Computed values

We ran r2SCAN meta-GGA on Sc$_2$Ba$_2$O$_5$ [Ima2, #46] and found that its hole self-trapping energy is 0.40 eV, its depth of the self-trapped hole's level is 1.26 eV and its depth of the level of a hole self-trapped on O is 1.26 eV.